DFT results

Cd2ZnSeTe2 (I-4m2), +2.4% shear strain between [001] and [100] | r²SCAN | lowest optical phonon frequency at Γ (imaginary shown as negative) 40.64 cm-1